Mg6AuGa2 in P-6
functional: DFT (r2SCAN)
net magnetic moment: 0.00 μB per formula unit

monoclinic Pd6PtAu in C2/m
functional: DFT (r2SCAN)
net magnetic moment: 2.59 μB per formula unit

rhombohedral Dy9Al5S21 in R3
functional: DFT (r2SCAN)
remark: 4f moments left out
net magnetic moment: 0.00 μB per formula unit

Li2FeO2 in C2/m
functional: hybrid DFT (HSE06)
net magnetic moment: 0.00 μB per formula unit

monoclinic BaAlSiO4F in P21/c
functional: DFT (r2SCAN)
net magnetic moment: 0.00 μB per formula unit

tetragonal Eu2O2Br in I4/mmm
functional: DFT (PBE)
net magnetic moment: 13.0 μB per formula unit

hexagonal MoReS4 in P-6m2
functional: rVV10
remark: another spin order may be lower
net magnetic moment: 0.58 μB per formula unit

cubic FePb2TaO6 in Fm-3m
functional: DFT (PBEsol)
remark: another spin order may be lower
net magnetic moment: 5.00 μB per formula unit